trigonal ScSnIO₆ [P312, #149]
functional: mBJ
absorption edge at α = 10 μm⁻¹: 2.325 eV
reflectance at 589 nm: 22.56 %
real refractive index (589 nm): 2.790
extinction coefficient κ (λ = 589 nm): 0.218
real refractive index (193 nm): 2.470
extinction coefficient κ (λ = 193 nm): 1.120

MgRh2As [P4/mmm]
functional: DFT (r2SCAN)
ρλ product along the least favorable axis: 16.1 ×10⁻¹⁶ Ω m²

K3PO3S [R3c]
functional: DFT (r2SCAN)
calculated bandgap: 4.36 eV

rhombohedral ordered Cd₀.₂Zn₀.₈Te [R3m, #160]
functional: the study of doping limits (r²SCAN+rVV10, against HSE06's band edges)
p-type Fermi-level pinning energy above the valence-band maximum: -0.51 eV
upper limit of the Fermi level under n-type doping, measured down from the CBM: 0.39 eV

triclinic Li₂HgCl₃I [P1, #1]
functional: DD-r²SCANH
calculated bandgap: 4.93 eV

monoclinic Rb₂SiS₃ [C2/m, #12], substitutional Sr on the Rb site (5-fold site), 1 in 12
functional: r²SCAN+rVV10
substitution energy: 0.37 eV

monoclinic C₈H₁₂N₂O₈Zn [P2₁/c, #14]
functional: r²SCAN+rVV10
average QTAIM charge of N: -1.32 e
average QTAIM charge of H: 0.47 e
average QTAIM charge of Zn: 1.39 e
average QTAIM charge of C: 0.71 e
average QTAIM charge of O: -1.27 e

orthorhombic AgCrSnS₃ [Cmcm, #63]
functional: DFT (r2SCAN)
ΔHf: -0.60 eV atom⁻¹